DFT results

r2SCAN run on InNb₆Te₃Se₅ in P6̄ finished: ⟨V_Bader⟩(In) = 26.6 Å3, ⟨V_Bader⟩(Nb) = 15.2 Å3, ⟨V_Bader⟩(Te) = 30.1 Å3, ⟨V_Bader⟩(Se) = 24.1 Å3
r2SCAN run on Rb2LiZnF6 in R-3m finished: cell volume per atom = 14.1 A^3/atom
r2SCAN run on lacunar spinel GaNb₄S₈ (110), 2 S termination above Nb finished: outward displacement of the outermost S atoms relative to the slab centre = 0.01 Å
r2SCAN run on ScTi2N in Cmmm finished: bare intraband plasma frequency ħω_p = 3.72 eV, minimum unscreened plasma energy over polarizations = 3.16 eV, lowest plasmon excitation energy = 13.74 eV, plasmonic FOM (−Re ε/Im ε) at 633 nm = 0.25, solar-weighted absorptance of an optically thick sample = 46 %, visible light transmittance of a 10 nm film = 31 %